Simulation summary

According to DFT (r2SCAN), Ir3Nb2Ta in P4/mmm has a mean Bader basin volume V_Bader of Ta of 12.6 Å³, a mean Bader basin volume V_Bader of Nb of 12.8 Å³ and a mean Bader basin volume V_Bader of Ir of 19.0 Å³. According to DFT-PBEsol, IrLaP in I41md has a lowest optical-branch frequency at the BZ center (negative for an imaginary mode) of 82.04 cm^-1. According to G0W0+BSE, ordered CaHf0.5Ti0.5O3 in I4/m (under 3 GPa) has a binding energy E_b of the lowest-energy direct exciton of 0.521 eV, a first bright exciton energy E_X of 4.586 eV and a refractive index n at 589 nm with electron-hole interaction of 2.237. According to r2SCAN+rVV10 with HSE06 band edges, a cubic niobium-tin (110)/monoclinic tantalum pentoxide (100) stack (remark: this method failed a lab check: a barrier's change between two metals on one substrate) has a Schottky barrier to the conduction band of 0.31 eV and a Schottky barrier to the valence band of 4.38 eV. According to r2SCAN+D4, SbSe2 in C2/m has an interlayer sliding barrier of 1.93 meV/Å² and a barrier height for layer gliding (at the higher-barrier gap where there are two) of 1.93 meV/Å². According to DFT (r2SCAN), Sn3Pt2IrRu3Ti3 in Imm2 has a transverse elastic wave velocity in the polycrystal of 2.700 km s⁻¹ and a θ_D^el of 358.8 K. According to DFT (r2SCAN), Mg2GeS4 in I-42m (calculated at 600 K) has a phonon frequency below which 50% of the heat is carried of 52 cm^-1 and a phonon frequency below which 90% of the heat is carried of 155 cm^-1. According to r2SCAN+rVV10, Ag2RuBa8 in C2/m has a zz component of the Ru electric-field-gradient tensor in its principal axis system of -1.70 ×10²¹ V/m², an electric field gradient asymmetry η at the ruthenium nucleus of 0.09, a magnitude of the Ru quadrupole coupling constant of 19.0 MHz, a highest Ru NQR frequency of 5.68 MHz, a zz component of the Ag electric-field-gradient tensor in its principal axis system of 6.62 ×10²¹ V/m² and an electric field gradient asymmetry η at the silver nucleus of 0.01.